DFT-r2SCAN predicts that Co₆PtGe₄ (cobalt platinum germanide) (No. 156) (remark: another spin order may be lower) has a magnetic moment of 6.59 μB per formula unit.
DFT-r2SCAN predicts that CdThSe3 (Cmcm) has a magnetic moment of 0.00 μB per formula unit.
r2SCAN+rVV10 predicts that NaAg₂Cl₅ (sodium silver chloride) (No. 63) has a magnetic moment of 0.00 μB per formula unit.
r2SCAN+U predicts that Cd₂MnUO₆ (cadmium manganese uranium oxide) (No. 146) (remark: the magnetic order is undecided) has a magnetic moment of 5.0 μB per formula unit.
r2SCANh predicts that Sr23ThPoTe7O48 (P-1) has a magnetic moment of 0.00 μB per formula unit.
revPBE predicts that kagome-staircase Ni₃V₂O₈ has a magnetic moment of 2.00 μB per formula unit.
DFT-r2SCAN predicts that Y₃O (yttrium oxide) (No. 182) has a magnetic moment of 0.00 μB per formula unit.
MS2 gives marcasite CrSb₂ (remark: in its own antiferromagnetic order) a magnetic moment of 0.00 μB per formula unit.
TASK predicts that Mn4VFeTi2N2 (I4/mmm) (remark: doubtful; another spin order may be lower) has a magnetic moment of 12.92 μB per formula unit.
DFT-r2SCAN gives LaCo (P63/mmc) a magnetic moment of 0.00 μB per formula unit.
DFT-r2SCAN predicts that ZrGaSi₂ (zirconium gallium silicide) (No. 63) has a magnetic moment of 0.00 μB per formula unit.
r2SCAN+U predicts that Mn₂O₃(OH) (No. 6) has a magnetic moment of 0.00 μB per formula unit.
DFT-r2SCAN predicts that K₆MgSi₈ (potassium magnesium silicide) (No. 121) has a magnetic moment of 0.00 μB per formula unit.
DFT-PBE gives Cr6Ru4Ni2B (Fd-3m) a magnetic moment of 0.00 μB per formula unit.
optB86b-vdW gives HgSbAs (No. 156) a magnetic moment of 0.00 μB per formula unit.
DFT-r2SCAN predicts that CaTiF5 (C2/c) has a magnetic moment of 1.00 μB per formula unit.